Calculated properties

We ran mBEEF on RbKCdTe2 (space group I-4m2) and found that its unit cell volume is 407.1 Å³ and its number of formula units Z is 2.

When CdO (space group Fm-3m) is calculated with PET-MAD-S 1.6 (machine-learned potential), the unit cell volume (Z = 4) is 104.1 Å³.

When CsPbI3 (space group P4/mbm) is calculated with PBEsol, the unit cell volume is 471.4 Å³ and the number of formula units Z is 2.

We ran PET-OMat-S (machine-learned potential) on CdZn6S7 (space group R3m) and found that its unit cell volume (hexagonal axes, 42 atoms) is 881.5 Å³.

We ran PBEsol on 15R-ZnS (space group R3m) and found that its unit cell volume (hexagonal axes) is 576.5 Å³ and its number of atoms in the cell is 30.

When Cu5Pt3 (space group P4/mmm) is calculated with PBEsol, the unit cell volume is 102.8 Å³ and the number of formula units Z is 1.

When Sc2Te3 (space group Fddd) is calculated with r2SCAN, the unit cell volume (Z = 16) is 2428 Å³.

We ran TPSS on Ca2CuZn3 (space group R-3m) and found that its unit cell volume (hexagonal axes) is 338.6 Å³ and its number of formula units Z is 3.